We ran r2SCAN, at 300 K with vibrations on Ti3O3N2 in Cmcm and found that its vibrationally corrected r²SCAN volume at 300 K is 11.54 A^3/atom.
We ran r2SCAN, at 300 K with vibrations on LaRhP in I41md and found that its vibrationally corrected r²SCAN volume at 300 K is 20.74 A^3/atom.
When Y3Ni4Ga4 in I-43m is calculated with r2SCAN, at 300 K with vibrations, the vibrationally corrected r²SCAN volume at 300 K is 17.66 A^3/atom.